When CaAl$_2$P$_2$ (P6$_3$/mmc) is calculated with self-consistent phonons (a learned potential corrected by r2SCAN, on DFT's structure as the potential relaxed it when warm), the lowest temperature of dynamical stability from SCPH with an r2SCAN-corrected MLIP is 0.0 K, the anharmonicity score at 300 K for classical nuclei from SCPH with an r²SCAN-corrected ML potential is 0.18, the lowest cell-doubling ω$_{static}$ (SCPH, 300 K, r2SCAN-corrected MLP) is 41 cm^-1, the static ω(Γ) of the lowest optical branch at T = 300 K (SCPH, ML potential corrected to r2SCAN) is 68 cm^-1, the minimum static SCPH frequency in the supercell at 300 K with a machine-learned potential corrected to r2SCAN is 41 cm^-1 and the S$_{vib}$ (300 K, SCPH, r2SCAN-corrected MLIP) is 119.0 J/(mol K).